Computed values

BEEF-vdW predicts that SrWF6 (Fm-3m, no. 225) (initialized in the I4/m phase) (remark: doubtful: the average over energy may be far from the value at the Fermi level itself, and can even change the other way) has an electronic density of states near the Fermi level (within about 0.2 eV) of 1.984 states/eV per atom.

OFR2 gives MoPtTi (Cmmm, no. 65) an electronic density of states near the Fermi level (within about 0.2 eV) of 0.896 states/eV per atom.

DFT (LDA) gives VTe2 (P-3m1) an electronic density of states near the Fermi level (within about 0.2 eV) of 0.848 states/eV per atom, an average electron speed at the Fermi level of 3.038 10⁵ m/s, a largest local magnetic moment (spin contribution) of 0.000 Bohr magnetons and a spin polarisation near the Fermi level of 34.33 %.

r²SCAN+SOC gives the (10-10) surface of argentous fluoride (AgF) (P6_3/mmc, no. 194) (10.6 Å slab) an electronic density of states near the Fermi level (within about 0.2 eV) of 0.091 states/eV per atom.

BLYP predicts that MnFe5Pd2 (Pmmm, no. 47) has an electronic density of states near the Fermi level (within about 0.2 eV) of 0.809 states/eV per atom, a spin polarisation near the Fermi level of -63.79 % and a largest local magnetic moment (spin contribution) of 3.583 Bohr magnetons.

DFT (r2SCAN) gives Zr2Si (P4/nmm) an electronic density of states near the Fermi level (within about 0.2 eV) of 0.630 states/eV per atom.

DFT (r2SCAN) predicts that NiCu4Al2 (R-3m) (+0.8% uniaxial strain along [11-20]) has an electronic density of states near the Fermi level (within about 0.2 eV) of 0.355 states/eV per atom, a strain energy of 0.212 meV atom⁻¹ and a σ (uniaxial, tension positive) of 0.853 GPa.

DFT (r2SCAN) predicts that BaCoZnAl (R3m) (+4.5% biaxial strain in the (11-20) plane, other dimensions held) has an electronic density of states near the Fermi level (within about 0.2 eV) of 0.795 states/eV per atom, an average electron speed at the Fermi level of 3.217 10⁵ m/s and a mean in-plane stress (negative in compression) of 4.831 GPa.

DFT (r2SCAN) predicts that ordered In1.5Al0.5NSb (Cm, no. 8) has an electronic density of states near the Fermi level (within about 0.2 eV) of 0.338 states/eV per atom.

DFT-PBEsol gives Nb5Ag (Cmmm) (+0.8% uniaxial strain along [001]) an electronic density of states near the Fermi level (within about 0.2 eV) of 0.932 states/eV per atom, a strain energy of 0.550 meV atom⁻¹ and a σ (uniaxial, tension positive) of 1.179 GPa.

DFT-PBEsol gives Nb3Ta2Mo2 (R-3m, no. 166) an electronic density of states near the Fermi level (within about 0.2 eV) of 0.946 states/eV per atom, a G_Hill of 55.35 GPa, a Hill-averaged Young's modulus of 152.9 GPa, an elastic stiffness coefficient c11 of 276.0 GPa, an elastic stiffness coefficient c12 of 187.8 GPa and an elastic stiffness coefficient c13 of 174.4 GPa.

DFT (r2SCAN) gives Ni2AgCu2Al5 (C2/m) (+2.4% biaxial strain in the (010) plane) an electronic density of states near the Fermi level (within about 0.2 eV) of 0.285 states/eV per atom and a mean in-plane stress (negative in compression) of 5.226 GPa.

vdW-DF predicts that a film, in (110) orientation, of PdNiCu4 (thickness: approx. 9 Å) has an electronic density of states near the Fermi level (within about 0.2 eV) of 0.489 states/eV per atom.

DFT (r2SCAN) predicts that the (11-20) surface of Mg2Ag3In (P-3m1) (9.4 Å film) (remark: doubtful) has an electronic density of states near the Fermi level (within about 0.2 eV) of 0.405 states/eV per atom.

DFT (LDA) gives Nb2Co3NiSi4 (P-4m2, no. 115) an electronic density of states near the Fermi level (within about 0.2 eV) of 0.598 states/eV per atom, a G_Hill of 110.1 GPa, a Hill-averaged Young's modulus of 285.0 GPa, an elastic stiffness coefficient c11 of 349.2 GPa, an elastic stiffness coefficient c12 of 165.1 GPa and an elastic stiffness coefficient c13 of 166.3 GPa.

DFT-PBEsol predicts that Hf6PtP2 (P-62m) has an electronic density of states near the Fermi level (within about 0.2 eV) of 0.627 states/eV per atom, a G_Hill of 80.98 GPa, a Hill-averaged Young's modulus of 207.7 GPa, an elastic stiffness coefficient c11 of 259.2 GPa, an elastic stiffness coefficient c12 of 108.6 GPa and an elastic stiffness coefficient c13 of 118.7 GPa.

rev-vdW-DF2 predicts that Zr3Pt2NiGa3 (P-62m, no. 189) has an electronic density of states near the Fermi level (within about 0.2 eV) of 0.282 states/eV per atom.

hybrid DFT (HSE06) gives FeCo2Pt (I-4m2) an electronic density of states near the Fermi level (within about 0.2 eV) of 0.495 states/eV per atom, a spin polarisation near the Fermi level of -61.89 % and a largest local magnetic moment (spin contribution) of 3.376 Bohr magnetons.

vdW-DF2 predicts that LaPdCuGa (R3m, no. 160) has an electronic density of states near the Fermi level (within about 0.2 eV) of 0.695 states/eV per atom and an average electron speed at the Fermi level of 4.238 10⁵ m/s.

DFT (r2SCAN) gives Mg4RhCu (I422, no. 97) an electronic density of states near the Fermi level (within about 0.2 eV) of 0.221 states/eV per atom.

hybrid DFT (HSE06) gives Mg2PdBi (P4/mmm) an electronic density of states near the Fermi level (within about 0.2 eV) of 0.333 states/eV per atom.

DFT-PBEsol gives ordered Zr1.5Ti0.5NbGe2 (Amm2, no. 38) (strained +6.75% in shear between [001] and [010]) an electronic density of states near the Fermi level (within about 0.2 eV) of 0.487 states/eV per atom, a strain energy of 24.32 meV atom⁻¹ and a τ_shear of 6.552 GPa.

GFN1-xTB (tight binding) predicts that TiPt2S2Se4 (P3m1) (-1% biaxial strain in the (0001) plane) (remark: doubtful: it relaxed to a cell whose proportions differ from the given one's by over 8%) has an electronic density of states near the Fermi level (within about 0.2 eV) of 1.156 states/eV per atom, a strain energy of 1.175 meV atom⁻¹ and a mean in-plane stress (negative in compression) of -0.916 GPa.

r²SCAN+rVV10 gives Sn2WS5Se (P3m1, no. 156) an electronic density of states near the Fermi level (within about 0.2 eV) of 0.201 states/eV per atom.